La$_2$MgSi$_2$ (P4/mbm, no. 127), compare: mixture | DFT (PBEsol) | PBEsol equilibrium volume: 24.49 A^3/atom | energy of formation ΔE$_f$ (GGA-PBEsol): -0.684 eV/atom